Simulation summary

At the DFT-r2SCAN level, orthorhombic FeRuIr in #38 shows a net spin moment of 0.00 μ_B/atom.

At the DFT-PBE level, Li4BN5 in P4/mmm shows a net spin moment of 0.00 μ_B/atom.

According to vdW-DF-C09, tetragonal Fe₂PtNi₉ in #123 (+3% (001) biaxial strain, out-of-plane dimension fixed) has a net spin moment of 0.95 μ_B/atom.

According to r2SCANh, tetragonal ordered LiMg₀.₅Zn₀.₅P in #122 has a net spin moment of 0.00 μ_B/atom.